Within HSE06 hybrid DFT, a (100)-oriented BaAg2SnS2Se2 surface (space group C2, #5) (d_slab = 8.2 Å) is found to have a specific surface energy of 0.21 J/m2.

a (11-20)-oriented ordered Hf0.5Ti1.5BiP surface (space group P3m1, #156) (d_slab = 5.5 Å) was studied in BEEF-vdW (remark: doubtful: it includes the strain energy of another functional's geometry), where its specific surface energy equals 1.38 J/m2.

Within rMS-RPBEl, a (110)-oriented RhCo2Ni surface (space group P4mm, #99) (d_slab = 3.6 Å) (remark: doubtful: it includes the strain energy of another functional's geometry) is found to have a specific surface energy of 2.22 J/m2.

Within r2SCAN meta-GGA, a (01-12)-oriented Sc3Mo4 surface (space group R-3m, #166) is found to have a specific surface energy of 1.79 J/m2.

Within r2SCAN meta-GGA, a (102)-oriented T2-V5SiB2 surface is found to have a specific surface energy of 3.26 J/m2.

The (11-20) surface of CoPtNi2Si5 (space group P3m1) (7.5 Å film) was studied in DFT-LDA (remark: doubtful: it includes the strain energy of another functional's geometry), where its specific surface energy equals 1.80 J/m2.

Within r2SCAN meta-GGA, the (20-1) surface of TiNb5 (space group C2/m) is found to have a specific surface energy of 2.16 J/m2.

Within r2SCAN meta-GGA, a (100)-oriented OsIrSiP7 surface (space group P21, #4) is found to have a specific surface energy of 1.59 J/m2.

Within r2SCAN+rVV10, a (110)-oriented half-Heusler YPdSb surface is found to have a specific surface energy of 1.45 J/m2.

Within r2SCAN meta-GGA, the (0001) surface of ZnTa2O6 (space group P321) is found to have a specific surface energy of 0.93 J/m2.

Within DFT (PBEsol), a (110)-oriented Sc4TiIn5 surface (space group P4/mmm, #123) (d_slab = 4.4 Å) is found to have a specific surface energy of 1.13 J/m2.

Within PET-OMat-S (machine-learned potential), the (110) surface of Co3Zn (space group P4/mmm) (3.6 Å film) is found to have a specific surface energy of 2.03 J/m2.

Within r2SCAN+rVV10, a (104)-oriented CuBS2 surface (space group P21/c, #14) (remark: perhaps lowered by a distortion) is found to have a specific surface energy of 0.24 J/m2.

Within r2SCAN meta-GGA, the (100) surface of SrRuO3 (space group Pnma) is found to have a specific surface energy of 1.34 J/m2.

a (01-12)-oriented Cu2Al3 surface (space group P-3m1, #164) was studied in r2SCAN meta-GGA, where its specific surface energy equals 1.09 J/m2.

Within r2SCAN meta-GGA, a (11-26)-oriented LiNbO3-type zinc metastannate surface (remark: may be polar) is found to have a specific surface energy of 1.64 J/m2.

Within r2SCAN meta-GGA, a (102)-oriented Sr2RhF7 surface (space group P21/c, #14) (4 F termination above F) is found to have a specific surface energy of 0.61 J/m2.

a (001)-oriented LaRh4Ge2 surface (space group P42/mnm, #136) (d_slab = 9.7 Å) was studied in DFT (PBEsol), where its specific surface energy equals 2.04 J/m2.

a (01-11)-oriented KY2AgO4 surface (space group P-3m1, #164) was studied in r2SCAN meta-GGA, where its specific surface energy equals 0.87 J/m2.

Within r2SCAN+rVV10, a (112)-oriented OsIr2 surface (space group P4/mmm, #123) is found to have a specific surface energy of 3.39 J/m2.

Within r2SCAN meta-GGA, a (0001)-oriented Mg2Co2I surface (space group P63/mmc, #194) is found to have a specific surface energy of 0.06 J/m2.

The (12-32) surface of Hf2Co17 (space group R-3m) was studied in r2SCAN meta-GGA, where its specific surface energy equals 2.48 J/m2.

Within r2SCAN+rVV10, a (101)-oriented SiP4Se2 surface (space group P-1, #2) is found to have a specific surface energy of 0.57 J/m2.

Within MACE-MPA-0 (machine-learned potential), a (11-20)-oriented BeZnTe2 surface (space group P3m1, #156) (d_slab = 8.2 Å) is found to have a specific surface energy of 0.19 J/m2.